First-principles data

Within r2SCAN+SOC, Ti3In5 [No. 65] is found to have a cell volume V of 318.2 Å³ and a number of formula units Z of 2. Within r2SCAN+rVV10, Cu2NOF5 [No. 9] is found to have a cell volume V of 445.3 Å³ and a number of formula units Z of 4. Within DFT (PBE), wurtzite zinc telluride is found to have a cell volume V (4 atoms) of 118.3 Å³. Within r2SCANh, Sr16Ni15FeO48 [No. 8] is found to have a cell volume V of 1914 Å³ and a number of formula units Z of 2. Within r2SCAN meta-GGA, Ti3TaGa2N2 [No. 156] is found to have a cell volume V of 104.8 Å³, a number of atoms in the cell of 8 and a volume per atom of 13.10 Å³. Within DFT (PBEsol), RuCoNiSi6 [Imm2] is found to have a cell volume V (18 atoms) of 240.6 Å³. Within r2SCAN meta-GGA, Ba2SrCa2Si2N6 [No. 15] is found to have a cell volume V (Z = 4) of 865.8 Å³. Within r2SCAN meta-GGA, BaFe2S3 [No. 26] is found to have a cell volume V (Z = 4) of 539.0 Å³ and a volume per atom of 22.46 Å³. cubic dicalcium stannide [No. 225] was studied in r2SCAN+rVV10, where its cell volume V equals 424.4 Å³, its number of formula units Z equals 4 and its volume per atom equals 35.37 Å³. Within DFT (PBEsol), Na5Cl3Br2 [C2/m] is found to have a cell volume V of 470.2 Å³, a number of formula units Z of 2 and a volume per atom of 23.51 Å³. Within DFT (PBEsol), YCu2Al [R-3m] is found to have a cell volume V (hexagonal axes) of 202.7 Å³ and a number of formula units Z of 3. wurtzite magnesium monosulfide [No. 186] was studied in HSE06 hybrid DFT, where its cell volume V equals 90.57 Å³, its number of formula units Z equals 2 and its volume per atom equals 22.64 Å³. Within mBEEF, scheelite-type hafnium(IV) silicate is found to have a cell volume V of 230.4 Å³ and a number of formula units Z of 4. Li2Mg(CO3)2 [R-3] was studied in PBE0, where its cell volume V (hexagonal axes) equals 307.9 Å³ and its number of atoms in the cell equals 33. fcc copper was studied in WC, where its cell volume V (4 atoms) equals 45.47 Å³. Within DFT (PBEsol), SrCaCu2F8 [No. 97] is found to have a cell volume V of 318.6 Å³ and a number of formula units Z of 2. Sn2SiGe3 [P3m1] was studied in r2SCAN meta-GGA, where its cell volume V (Z = 2) equals 314.7 Å³. Within r2SCAN meta-GGA, K3CuW2O8 [No. 2] is found to have a cell volume V of 241.5 Å³, a number of atoms in the cell of 14 and a volume per atom of 17.25 Å³. IrRu3O8 [No. 65] was studied in GFN1-xTB (tight binding), where its cell volume V (24 atoms) equals 258.9 Å³. Within r2SCAN+U, Mn2O3(OH) [P21] is found to have a cell volume V of 122.4 Å³ and a number of atoms in the cell of 14. Within r2SCAN+D3(BJ), AgGaSnSe4 [No. 82] is found to have a cell volume V (14 atoms) of 374.4 Å³. Cu2NiSn [Pm] was studied in DFT (PBEsol), where its cell volume V equals 106.3 Å³ and its number of formula units Z equals 2. Within DFT-LDA, AlGa3N4 [No. 215] is found to have a cell volume V of 86.54 Å³, a number of atoms in the cell of 8 and a volume per atom of 10.82 Å³. UCo2Zn20 [No. 227] was studied in r2SCAN meta-GGA, where its cell volume V (184 atoms) equals 2674 Å³. In2GaAs3 [No. 36] was studied in r2SCAN+rVV10, where its cell volume V equals 626.6 Å³ and its number of atoms in the cell equals 24. Within PBE0, Cd2Be4S5Se [R3m] is found to have a cell volume V (hexagonal axes, 36 atoms) of 652.2 Å³ and a volume per atom of 18.12 Å³. Within r2SCAN+rVV10, CsKMgBr4 [No. 11] is found to have a cell volume V of 501.6 Å³, a number of formula units Z of 2 and a volume per atom of 35.83 Å³. Within r2SCAN+rVV10, (H3O)8CuSn4Cl23·32H2O [No. 1] is found to have a cell volume V of 1707 Å³ and a number of atoms in the cell of 156. Within DFT (PBEsol), K2HgSnSe4 [No. 121] is found to have a cell volume V (16 atoms) of 445.8 Å³. Within MEAM (force field), FeCo8 [I4/mmm] is found to have a cell volume V (18 atoms) of 201.1 Å³. TiNbSe2Te2 [No. 156] was studied in BEEF-vdW, where its cell volume V (6 atoms) equals 154.6 Å³. Within WC, KYHf2Te6 [No. 38] is found to have a cell volume V (20 atoms) of 703.8 Å³ and a volume per atom of 35.19 Å³.